[revTPSS] MoHfN2 (space group P4/mmm): unit cell volume = 43.24 Å³, number of atoms in the cell = 4
[rev-vdW-DF2] GeBi3SbTe7 (space group P3m1): unit cell volume (Z = 1) = 394.9 Å³
[r2SCAN+U] Li4TiF7 (space group Imm2): unit cell volume = 289.4 Å³, number of formula units Z = 2
[PET-OMat-S (machine-learned potential)] ScAuO2 (space group R-3m): unit cell volume (hexagonal axes) = 170.3 Å³, number of formula units Z = 3
[PBEsol] Y2Zr3Zn2 (space group R3m): unit cell volume (hexagonal axes) = 462.3 Å³, number of formula units Z = 3
[EAM (force field)] PtFeTa4 (space group P4/mcc): unit cell volume (Z = 2) = 200.2 Å³
[PET-OMAD-S (machine-learned potential)] HfZrZn4 (space group Immm): unit cell volume = 195.6 Å³, number of formula units Z = 2
[r2SCAN] MgPb3Sn2Te6 (space group C2/m): unit cell volume (Z = 2) = 783.5 Å³
[MACE-MPA-0 (machine-learned potential)] AuRuMo (space group Fmm2): unit cell volume = 190.7 Å³, number of formula units Z = 4
[LDA] ScInN2 (space group P4/mmm): unit cell volume = 46.77 Å³, number of atoms in the cell = 4
[rev-vdW-DF2] GeSe (space group P63/mmc): unit cell volume = 91.75 Å³, number of atoms in the cell = 4
[SevenNet-l3i5 (machine-learned potential)] MgCsBr3 (space group P63/mmc): unit cell volume = 351.9 Å³, number of atoms in the cell = 10
[SevenNet-0 (machine-learned potential)] PbNiF6 (space group R-3) (remark: doubtful: it relaxed to a cell whose proportions differ from the given one's by over 8%): unit cell volume (hexagonal axes) = 376.0 Å³, number of atoms in the cell = 24
[r2SCAN] Na3MoN3 (space group C2/m): unit cell volume = 423.1 Å³, number of formula units Z = 4, volume per atom = 15.11 Å³
[HSE06] Hg3TeSe2 (space group Cmc21): unit cell volume (Z = 4) = 755.6 Å³
[r2SCAN+D3(BJ)] Sn3SiAs4S4 (space group P1): unit cell volume = 315.2 Å³, number of atoms in the cell = 12